monoclinic Hf2CuSi2 [#12] by r²SCAN -> interband ε_2 averaged over 800–2500 nm 26
NiAs-type TiAs [P63/mmc] by r²SCAN -> interband ε_2 averaged over 800–2500 nm 24